DFT results

TaMoCo4 (P-3m1) was studied in r2SCAN, where its average Bader volume of Ta equals 14.3 Å3, its average Bader volume of Mo equals 14.9 Å3 and its average Bader volume of Co equals 11.6 Å3.

Within r2SCAN, Na4Ga3Ge3O12Br (P-43n) is found to have an average phonon frequency of the Na atoms of 191 1/cm, an average phonon frequency of the Ga atoms of 255 1/cm, an average phonon frequency of the Ge atoms of 303 1/cm, an average phonon frequency of the O atoms of 471 1/cm and an average phonon frequency of the Br atoms of 78 1/cm.

Within PBEsol+DMFT at 600 K with a fixed double counting, Th2TcMn3 (R-3m) (double counting: fixed, kelvin: 600) is found to have a magnetic-ion share of the DMFT DOS at the gap edge where that share is smaller (0 if gapless or if a wide band sets the gap) of 0.00 %.

Rh4Pb5 (Fmmm) was studied in r2SCAN, where its color coordinate L* equals 80, its CIE a* equals 2, its colour coordinate b* equals 5 and its metric chroma C*_ab equals 5.